DFT results

Ti4MoSe4 (I4/m, #87) was studied in r²SCAN, where its energy above hull equals 20 meV/atom, its cohesive energy equals 4.95 eV/atom, its states at Fermi level equals 0.44 per eV per atom, its unenhanced Sommerfeld coefficient equals 9.45 mJ/(mol K²) and its density equals 6.20 g/cm³.
Nb4Cr5MnFe2 (Amm2, #38) was studied in r²SCAN, where its energy above hull equals 140 meV/atom, its cohesive energy equals 4.53 eV/atom, its states at Fermi level equals 0.87 per eV per atom, its unenhanced Sommerfeld coefficient equals 24.7 mJ/(mol K²) and its density equals 7.93 g/cm³.
Within r²SCAN, YCu2In5 (Immm, #71) is found to have an energy above hull of 132 meV/atom, a cohesive energy of 3.15 eV/atom, a states at Fermi level of 0.30 per eV per atom, an unenhanced Sommerfeld coefficient of 5.60 mJ/(mol K²) and a density of 7.59 g/cm³.
Within r²SCAN, Ti3Ni2Pd2Sb4 (Pm, #6) is found to have an energy above hull of 134 meV/atom, a cohesive energy of 4.30 eV/atom, a states at Fermi level of 0.24 per eV per atom, an unenhanced Sommerfeld coefficient of 6.2 mJ/(mol K²), a density of 7.89 g/cm³ and a formation energy with spin-orbit coupling of -0.505 eV/atom.
LaPdAlGe2 (I-4m2, #119) was studied in r²SCAN, where its energy above hull equals 88 meV/atom, its cohesive energy equals 4.62 eV/atom, its states at Fermi level equals 0.61 per eV per atom, its unenhanced Sommerfeld coefficient equals 7.20 mJ/(mol K²) and its density equals 7.08 g/cm³.
Within r²SCAN+rVV10, a-Si–N (62 at.% Si and 38 at.% N, density 2.305 g/cm³) (remark: a learned potential made the glass) is found to have a vibrational entropy at 300 K of 1.67 k_B per atom and a zero-point energy of 88.7 meV/atom.
Within PBEsol+DMFT, TaTiMoPt (I4/mmm) is found to have an electronic heat capacity coefficient γ of 6.952 mJ/(mol K²).
Within PBEsol+DMFT, Pd2AuCoSn4 (P-3m1) is found to have an electronic heat capacity coefficient γ of 14.240 mJ/(mol K²).